Zr5SiSb2 (space group #140) by r²SCAN -> mean Bader charge (Zr) 1.02 e, mean Bader charge (Si) -1.70 e, mean Bader charge (Sb) -1.71 e
Mg4PdSb (magnesium palladium antimonide) (space group #15) by r²SCAN -> mean Bader charge (Mg) 1.43 e, mean Bader charge (Pd) -3.11 e, mean Bader charge (Sb) -2.60 e
intermetallic Ti6FeCo (space group #38) by r²SCAN -> mean Bader charge (Ti) 0.70 e, mean Bader charge (Fe) -2.11 e, mean Bader charge (Co) -2.10 e
Ta3Al (space group Cmcm) by r²SCAN -> mean Bader charge (Ta) -0.04 e, mean Bader charge (Al) 0.11 e
TlMnPuCl6 (thallium manganese plutonium chloride) (space group #163) by r2SCAN+U -> mean Bader charge (Tl) 0.81 e, mean Bader charge (Mn) 1.47 e, mean Bader charge (Pu) 2.07 e, mean Bader charge (Cl) -0.72 e
C14H14BrNO4 (space group #4) by r2SCAN+rVV10 -> mean Bader charge (C) 0.15 e, mean Bader charge (H) 0.07 e, mean Bader charge (O) -0.84 e, mean Bader charge (N) 0.45 e, mean Bader charge (Br) -0.10 e
Ni2Pd3Cu3 (space group Immm) by r²SCAN -> mean Bader charge (Ni) 0.16 e, mean Bader charge (Pd) -0.30 e, mean Bader charge (Cu) 0.19 e
VCoSi (vanadium cobalt silicide) (space group #216) by r²SCAN -> mean Bader charge (V) 1.18 e, mean Bader charge (Co) -1.12 e, mean Bader charge (Si) -0.07 e
PrC6N9 (space group #63) by r²SCAN -> mean Bader charge (Pr) 2.35 e, mean Bader charge (C) 1.79 e, mean Bader charge (N) -1.45 e
TlCuNpBr6 (thallium copper neptunium bromide) (space group #163) by r2SCAN+U+rVV10 -> mean Bader charge (Tl) 0.72 e, mean Bader charge (Cu) 0.61 e, mean Bader charge (Np) 2.14 e, mean Bader charge (Br) -0.58 e
InF2 (indium fluoride) (space group #15) by r²SCAN -> mean Bader charge (In) 1.57 e, mean Bader charge (F) -0.79 e
C16H10AgClN2O4 (space group #7) by r2SCAN+rVV10 -> mean Bader charge (Ag) 0.68 e, mean Bader charge (C) 0.12 e, mean Bader charge (O) -1.04 e, mean Bader charge (N) -1.28 e, mean Bader charge (H) 0.09 e, mean Bader charge (Cl) 3.25 e
intermetallic Sc2Ti3Sn4 (space group #14) by r²SCAN -> mean Bader charge (Sc) 1.47 e, mean Bader charge (Ti) 1.11 e, mean Bader charge (Sn) -1.56 e
KLiWBr6 (potassium lithium tungsten bromide) (space group #163) by r2SCAN+U+rVV10 -> mean Bader charge (K) 0.85 e, mean Bader charge (Li) 0.91 e, mean Bader charge (W) 1.87 e, mean Bader charge (Br) -0.61 e
intermetallic Mg3Ag2Ga3 (space group #63) by r²SCAN -> mean Bader charge (Mg) 1.56 e, mean Bader charge (Ag) -1.14 e, mean Bader charge (Ga) -0.80 e
Y3Rh3InSn2 (space group Amm2) by r²SCAN -> mean Bader charge (Y) 1.67 e, mean Bader charge (Rh) -1.47 e, mean Bader charge (In) -0.13 e, mean Bader charge (Sn) -0.23 e
Co3Cu6Y3Ba6O22 (space group #10) by r2SCAN+U -> mean Bader charge (Ba) 1.58 e, mean Bader charge (Y) 2.24 e, mean Bader charge (Cu) 1.11 e, mean Bader charge (Co) 1.54 e, mean Bader charge (O) -1.25 e
Ti2N2S (space group P63/mmc) by r²SCAN -> mean Bader charge (Ti) 2.03 e, mean Bader charge (N) -1.47 e, mean Bader charge (S) -1.11 e
Rb3KAu2Sb2 (space group Pm) by r2SCAN+rVV10 -> mean Bader charge (Rb) 0.74 e, mean Bader charge (K) 0.76 e, mean Bader charge (Au) -0.71 e, mean Bader charge (Sb) -0.78 e
La3Rh2Ag2Si4 (lanthanum rhodium silver silicide) (space group #71) by r²SCAN -> mean Bader charge (La) 1.54 e, mean Bader charge (Rh) -0.96 e, mean Bader charge (Ag) -0.79 e, mean Bader charge (Si) -0.28 e
NdPdAs (space group P63/mmc) by r²SCAN -> mean Bader charge (Nd) 1.69 e, mean Bader charge (Pd) -0.71 e, mean Bader charge (As) -0.98 e
RaSeS2 (space group #113) by r2SCAN+rVV10 -> mean Bader charge (Ra) 1.52 e, mean Bader charge (Se) 0.07 e, mean Bader charge (S) -0.79 e
intermetallic Mg5Pt2Bi2 (space group #64) by r²SCAN -> mean Bader charge (Mg) 1.57 e, mean Bader charge (Pt) -2.50 e, mean Bader charge (Bi) -1.42 e
TiPd9Sb2 (titanium palladium antimonide) (space group #123) by r²SCAN -> mean Bader charge (Ti) 1.59 e, mean Bader charge (Pd) -0.31 e, mean Bader charge (Sb) 0.58 e
ordered Nb7W0.5Mo0.5 (space group #65) by r²SCAN -> mean Bader charge (Nb) 0.12 e, mean Bader charge (W) -0.98 e, mean Bader charge (Mo) -0.65 e
Sc2ZnSn2 (space group P4/mbm) by r²SCAN -> mean Bader charge (Sc) 1.43 e, mean Bader charge (Zn) -0.31 e, mean Bader charge (Sn) -1.28 e
Ba2LaNbO6 (barium lanthanum niobium oxide) (space group #87) by r²SCAN -> mean Bader charge (Ba) 1.58 e, mean Bader charge (La) 2.09 e, mean Bader charge (Nb) 2.87 e, mean Bader charge (O) -1.35 e
RbMgTiF6 (rubidium magnesium titanium fluoride) (space group #74) by r2SCAN+U -> mean Bader charge (Rb) 0.94 e, mean Bader charge (Mg) 1.79 e, mean Bader charge (Ti) 2.21 e, mean Bader charge (F) -0.82 e
intermetallic PdPt3Zn (space group #11) by r²SCAN -> mean Bader charge (Pd) 0.01 e, mean Bader charge (Pt) -0.23 e, mean Bader charge (Zn) 0.68 e
intermetallic Fe3Co (space group #63) by r²SCAN -> mean Bader charge (Fe) 0.09 e, mean Bader charge (Co) -0.26 e
intermetallic IrCu2Zn (space group #119) by r²SCAN -> mean Bader charge (Ir) -0.79 e, mean Bader charge (Cu) 0.16 e, mean Bader charge (Zn) 0.46 e
BaAu2In2 (space group C2/m) by r²SCAN -> mean Bader charge (Ba) 1.34 e, mean Bader charge (Au) -0.92 e, mean Bader charge (In) 0.25 e